DFT results

Compound & Space group & Method & Remark & Result \\
\hline
YbFeIn2 & Cmcm, no. 63 & r2SCAN meta-GGA & - & unit cell volume (Z = 4) 350.6 Å³; volume per atom 21.91 Å³ \\
ferberite (FeWO4) & P2/c & B3LYP & - & volume of the conventional unit cell 139.2 Å³; number of atoms in the cell 12 \\
LiTlPb2I6 & R3 & r²SCAN+rVV10 & - & conventional cell volume (hexagonal axes, 30 atoms) 1221 Å³ \\
Ca2TlIn3 & P3m1, no. 156 & r2SCAN meta-GGA & - & cell volume V 164.5 Å³; number of atoms in the cell 6; volume per atom 27.41 Å³ \\
CoCu11 & C2/m, no. 12 & DFT (PBEsol) & - & volume of the unit cell 269.4 Å³; number of atoms in the cell 24 \\
CuTh3PO5 & P3m1, no. 156 & r2SCAN meta-GGA & - & unit cell volume 159.2 Å³; number of atoms in the cell 10 \\
NbCrSe2 & P-6m2, no. 187 & DFT (PBEsol) & not the ground state & cell volume V 81.37 Å³; number of atoms in the cell 4 \\
La2GaAlS6 & C2/m, no. 12 & DFT-LDA & - & conventional cell volume 400.1 Å³; number of atoms in the cell 20 \\
Hf3Sc3Ru4Ga2 & I4/mmm, no. 139 & HSE06 hybrid DFT & - & unit cell volume (Z = 2) 412.8 Å³ \\
LiLa20Ag3S32 & I-4, no. 82 & r²SCANh & - & unit-cell volume (Z = 2) 2659 Å³ \\
Cs2CdCl3I & I4mm, no. 107 & DFT (PBEsol) & - & unit cell volume (14 atoms) 500.1 Å³; volume per atom 35.72 Å³ \\
Hf2RuN3 & Immm, no. 71 & r2SCAN meta-GGA & - & cell volume 133.4 Å³; number of atoms in the cell 12; volume per atom 11.12 Å³ \\